Calculated properties

* LaRhAsO (space group P4/nmm): MACE-MPA-0 (machine-learned potential) volume of the conventional unit cell 144.3 Å³, number of formula units Z 2
* metaarsenic acid (space group P21/c, no. 14): r²SCAN+rVV10 conventional cell volume 232.0 Å³, number of formula units Z 4, volume per atom 11.60 Å³
* nickel metasilicate (space group R-3, no. 148): r²SCAN+rVV10 volume of the conventional unit cell (hexagonal axes) 259.2 Å³, number of formula units Z 6, volume per atom 8.642 Å³
* As3Mo2P5W2 (space group Cm, no. 8): r²SCAN conventional cell volume 375.2 Å³, number of formula units Z 2
* NaGaF4 (sodium gallium fluoride) (space group Cmc21, no. 36): r²SCAN conventional cell volume 304.6 Å³, number of formula units Z 4
* LiLaTi2O6 (lithium lanthanum titanium oxide) (space group R3, no. 146): r²SCAN+rVV10 unit-cell volume (hexagonal axes, Z = 3) 338.1 Å³, volume per atom 11.27 Å³
* bismuth oxyselenide (space group I4/mmm, no. 139): PBEsol volume of the unit cell (Z = 2) 181.8 Å³, volume per atom 18.18 Å³
* LiCoAl2 intermetallic (space group Fm-3m, no. 225): PBE volume of the unit cell (Z = 4) 201.1 Å³, volume per atom 12.57 Å³
* TaFeSi (tantalum iron silicide) (space group Pnma, no. 62): PBE unit cell volume (12 atoms) 161.0 Å³
* SeTeZn2 (space group P-6m2, no. 187): PBE conventional cell volume 87.52 Å³, number of formula units Z 1, volume per atom 21.88 Å³
* BaBe8As6 (space group R-3): r²SCAN unit cell volume (hexagonal axes) 801.4 Å³, number of formula units Z 3
* HfIr2NiGe2 (hafnium iridium nickel germanide) (space group P-4m2, no. 115): PBEsol volume of the conventional unit cell 92.68 Å³, number of formula units Z 1
* Cr4N (chromium nitride) (space group Cmmm, no. 65): WC unit cell volume (10 atoms) 102.5 Å³, volume per atom 10.25 Å³
* bismuth niobate (space group I41/a, no. 88): r²SCAN cell volume 321.3 Å³, number of formula units Z 4
* LaAuGa2Al4 intermetallic (space group P4/mmm, no. 123): r²SCAN+SOC volume of the unit cell (8 atoms) 154.6 Å³, volume per atom 19.33 Å³
* WMo2Se6 (tungsten molybdenum selenide) (space group P3m1, no. 156): rev-vdW-DF2 volume of the unit cell 185.1 Å³, number of atoms in the cell 9
* Cu2S2SnTe (space group Imm2, no. 44): MACE-MPA-0 (machine-learned potential) cell volume V 278.5 Å³, number of formula units Z 2, volume per atom 23.21 Å³
* Li3Ba3Lu2ScO9 (space group C2221): r²SCAN+rVV10 cell volume 976.3 Å³, number of formula units Z 4, volume per atom 13.56 Å³
* K2UMoO6 (potassium uranium molybdenum oxide) (space group I4/mmm, no. 139): r²SCAN+U unit-cell volume 281.0 Å³, number of formula units Z 2
* Au2GaGe (gold gallium germanide) (space group R3m, no. 160): r²SCAN conventional cell volume (hexagonal axes) 231.2 Å³, number of formula units Z 3
* Ca2FNOSr (space group Pnma, no. 62): HSE06 conventional cell volume (Z = 4) 381.4 Å³
* YNi9Zn2 (space group R-3m): r²SCAN cell volume (hexagonal axes, 36 atoms) 451.1 Å³
* Hf2N2Se (space group P63/mmc): PET-OMat-S (machine-learned potential) volume of the conventional unit cell 150.5 Å³, number of atoms in the cell 10
* CuHg2GaSe4 (copper mercury gallium selenide) (space group I-42m, no. 121): N12 volume of the conventional unit cell (Z = 2) 406.0 Å³